DFT results

* sodium lanthanum neodymium telluride (Na₃La₂NdTe₆) [C2/m, #12]: r²SCAN+rVV10 hole effective mass perpendicular to the ab plane 0.55 m_0, hole mass along the b-axis 1.5 m_0, a-axis hole effective mass 1.5 m_0
* C₅H₅ClN₂ [P2₁/c, #14]: r²SCAN+rVV10 hole effective mass at 4 degrees from the crystallographic c direction 2.7 m_0, hole mass along the b-axis 3.4 m_0, m_h at 4° to the (100) plane normal 27 m_0
* cesium potassium neptunium oxide (CsK₂NpO₅) [Immm, #71]: DFT-r2SCAN hole mass along the b-axis 3.7 m_0, a-axis hole effective mass 3.8 m_0, effective mass of holes in the c direction 4.5 m_0
* thallium copper scandium sulfide (TlCuSc₂S₄) [Cmcm, #63]: DFT-r2SCAN hole mass along the b-axis 0.50 m_0, a-axis hole effective mass 0.51 m_0, effective mass of holes in the c direction 2.3 m_0
* silver lead mercury chloride (Ag₂PbHgCl₆) [R3, #146]: r²SCAN+rVV10 effective hole mass parallel to the ab plane 1.9 m_0, effective mass of holes in the c direction 1.5 m_0
* lead chromium osmium oxide (PbCrOsO₆) [P312, #149]: DFT-r2SCAN effective hole mass parallel to the ab plane 7.5 m_0, effective mass of holes in the c direction 35 m_0
* calcium tin selenide (CaSn₄Se₅) [Immm, #71]: r²SCAN+rVV10 hole mass along the b-axis 0.063 m_0, a-axis hole effective mass 0.15 m_0, effective mass of holes in the c direction 0.22 m_0
* C₈H₂₄N₇Ta [C2/m, #12]: r²SCAN+rVV10 a-axis hole effective mass 8.0 m_0, hole mass along the b-axis 16 m_0, hole effective mass perpendicular to the ab plane 20 m_0
* Ca₃S₂Cl₂ [C2/m, #12]: r²SCAN+rVV10 hole mass along the b-axis 1.3 m_0, a-axis hole effective mass 1.4 m_0
* ThRb₂Br₅Cl [I4mm, #107]: r²SCAN+rVV10 effective hole mass parallel to the ab plane 1.7 m_0, effective mass of holes in the c direction 2.1 m_0
* potassium cobalt scandium chloride (KCo₂ScCl₈) [C2/m, #12]: r²SCAN+U+rVV10 hole mass along the b-axis 7.0 m_0, effective mass of holes in the c direction 12 m_0
* SrNa₄Ge₂Se₆ [C2, #5]: r²SCAN+rVV10 hole effective mass at 6 degrees from the crystallographic c direction 1.8 m_0, hole mass along the b-axis 5.6 m_0, m_h at 6° to the (100) plane normal 9.0 m_0